Within r2SCAN meta-GGA, La4MgGa3 (P4/mmm, tetragonal) is found to have a distance to the convex hull of 79 meV per atom, a cohesion energy of 3.74 eV per atom, a Fermi-level density of states of 0.77 per eV per atom, an unenhanced Sommerfeld coefficient γ of 14.56 mJ/(mol K²) and a ρ_calc of 5.90 g cm⁻³.